First-principles data

According to HSE03+SOC, Pt₂AgGa in I4/mmm, no. 139 has a unit-cell volume (Z = 2) of 122.8 Å³.

At the r2SCAN level, RbK(IO₃)₂ in R3, no. 146 shows a unit-cell volume (hexagonal axes) of 597.9 Å³ and a number of formula units Z of 3.

At the r2SCAN level, Ni3Cu2Ga in Cmmm shows a unit-cell volume (Z = 2) of 134.0 Å³.

At the r2SCAN level, InGa₂Zn in R3̄m, no. 166 shows a unit-cell volume (hexagonal axes) of 235.4 Å³ and a number of formula units Z of 3.